{"compound": "AlHTe", "space_group": "#82", "method": "r2SCAN", "magnetic moment [μB/formula unit]": 0.00}
{"compound": "FeNiP", "space_group": "P-62m", "method": "PBE", "remark": "other calculations of this phase find no net moment", "magnetic moment per formula unit [μB]": 1.28}
{"compound": "Mg-Cu-Ga compound MgCu2Ga", "space_group": "#194", "method": "r2SCAN", "net magnetic moment per f.u. [μ_B]": 0.00}
{"compound": "quadruple perovskite SrCu3Fe4O12", "space_group": "Im-3", "method": "r2SCAN+U", "total spin moment [μB per formula unit]": 0.00}